MnSbO4 (P2/c); DFT-HSE06 (remark: doubtful); calculated band gap: 2.2 eV
CoGaAlO4 (P41); r2SCAN+U and HSE06 (remark: signs depend on the cell's orientation); piezoelectric strain coefficient (d14): 0.2 pC/N; piezoelectric strain coefficient (d15): -0.1 pC/N; piezoelectric strain coefficient (d31): -0.1 pC/N; piezoelectric strain coefficient (d33): 0.1 pC/N
Sc2AsTe (R-3m); DFT-r2SCAN; states at Fermi level with spin-orbit coupling: 0.47 per eV per atom
Tl3HgCd2F9 (P-3m1); DFT-r2SCAN; energy above hull: 28 meV/atom; cohesive energy: 3.19 eV/atom; density: 7.61 g/cm³; formation energy with spin-orbit coupling: -2.022 eV/atom
C6H10Ag2I2N2S2 (P-1); r2SCAN+rVV10; distance to the next valence band: 0.13 eV
NaTbGeO4 (Pnma); DFT-r2SCAN; nearest neighbours (Ge–O): 1.73 Å; nearest neighbours (Tb–O): 2.23 Å; nearest neighbours (Na–O): 2.38 Å
Sr2TiMoO6 (C2/m); r2SCAN+U; field gradient Vzz (Sr): -3.54 ×10²¹ V/m²; field gradient's asymmetry (Sr): 0.42; quadrupole coupling size (Sr): 26.1 MHz; highest NQR line (Sr): 4.29 MHz; field gradient Vzz (Ti): -2.10 ×10²¹ V/m²; field gradient's asymmetry (Ti): 0.18
Nb5N6 (P63/mcm); DFT-r2SCAN; percent change of axes for 1 percent of volume (a): 0.34; percent change of axes for 1 percent of volume (c): 0.32
dhcp Cu; vdW-DF-cx; density of states within about 0.2 eV of the Fermi level: 0.299 states/eV per atom; energy relative to the fcc structure: 3.01 meV/atom
NiRh2Sn4 (C2/m); DFT-r2SCAN; unscreened plasma energy of free electrons: 4.23 eV; least unscreened plasma energy over polarisations: 3.26 eV; lowest plasmon: 15.52 eV; plasmonic quality −ε1/ε2 at 633 nm: 0.03; sunlight absorbed by an opaque piece: 41 %; daylight through a 10 nm film: 25 %
MgHgO2 (C2/c); DFT-PBEsol; calculated band gap: 1.8 eV
CuGaSeS (Cc); DFT-r2SCAN; largest shear thickness coupling k2: 0.1 %; largest clamped film e31f: 0.07 C/m²; largest harvesting figure: 0.1 GPa
Cu2SiS2Te (Imm2); MACE-MPA-0 (machine-learned potential); highest zone-centre vibration of the computed cell: 451.0 cm⁻¹
film of Co2Si on GaN(0001); r2SCAN with HSE06 band edges (remark: this method failed its lab check); electron barrier: 0.55 eV; hole barrier: 2.60 eV
Fe2Pd3Pt (Cmcm); DFT-r2SCAN (remark: elastically unstable); elastic constant (C44): -7.5 GPa; elastic constant (C55): 72.5 GPa; elastic constant (C66): 74.9 GPa
Rb2S5 (P212121), evaluated at temperature T = 300 K; r2SCAN+rVV10; cubic forces at classical thermal displacements percent of harmonic: 24; four phonon percent of heat carrying phonons scattering: 19; tunnelling percent of conductivity: 37
YSc2Ni (Pnma); DFT-r2SCAN; bulk modulus: 63 GPa
orthorhombic ZrSi2(010)/tetragonal AgLaOS(001) junction; r2SCAN+rVV10 (remark: this method failed a lab check: work of separation); work of separation: 2.37 J/m²
RbMn(PO4)2 (P-1); r2SCAN+U; quadrupole coupling size (Mn): 15.1 MHz; highest NQR line (Mn): 4.10 MHz; field gradient Vzz (P): -3.74 ×10²¹ V/m²; field gradient's asymmetry (P): 0.72
C15 NbCo2; vdW-DF-C09; density of states within about 0.4 eV of the Fermi level: 1.544 states/eV per atom
FrAl2F7 (P2/m); r2SCAN shifted to the HSE06 gap; refractive index at long wavelengths: 1.43; electronic permittivity: 2.03; refractive index at 589 nm: 1.43; birefringence at long wavelengths: 0.021; birefringence at 589 nm: 0.022; Abbe number: 110
Ce5Y3N8 (R-3m); DFT-r2SCAN; states at the Fermi level per eV per atom of its element (Ce 5d): 0.24; states at the Fermi level per eV per atom of its element (Ce 4f): 1.93; states at the Fermi level per eV per atom of its element (Y 4d): 0.23; states at the Fermi level per eV per atom of its element (N 2p): 0.033
Sr2Ni3P3 (Immm); DFT-r2SCAN; formation energy: -0.8 eV/atom
Ru7Si8 (R3); a learned potential, on a structure that the potential relaxed and DFT didn't; volume by a learned potential, on a structure that it relaxed and DFT didn't: 13.29 Å³ per atom; formation energy by a learned potential, on a structure that it relaxed and DFT didn't: -0.569 eV per atom; energy above rivals by a learned potential, on a structure that it relaxed and DFT didn't: 76 meV per atom